DFT-r2SCAN run on MoAgZn2 (P4/mmm) finished: D(E_F) = 0.30 per eV per atom
DFT-r2SCAN run on ZrGaSn (Cmcm) finished: D(E_F) = 0.47 per eV per atom